First-principles data

When PbGeSi<sub>6</sub> (R3m) is calculated with PET-MAD-S 1.6 (machine-learned potential), the frequency of the lowest Γ-point optical mode (negative values denote imaginary frequencies) is 78.63 cm-1, the average κ<sub>L</sub> at 300 K is 24.72 W/mK, the κ<sub>L</sub> perpendicular to c at 300 K is 23.34 W/mK, the κ<sub>L</sub>,c(300 K) is 27.48 W/mK and the average lattice thermal conductivity of the isotopically pure crystal at 300 K is 25.79 W/mK.
When AlGa<sub>3</sub>N<sub>4</sub> (Cm) is calculated with PBEsol, the longitudinal sound speed in the polycrystalline material is 7.894 km s⁻¹, the transverse wave speed c<sub>T</sub> in a polycrystalline solid is 4.500 km s⁻¹ and the elastic-constant Debye temperature T<sub>D</sub> is 666.8 K.